Computed values

According to r2SCAN meta-GGA, the (10-17) surface of RbPaN2 (space group R-3m) has an E_surf of 0.67 J/m2. According to MS0, Ag2Ca2SSe4Zr (space group Cm) has a calculated smallest valence-to-conduction band gap at the same k-point of 0.685 eV.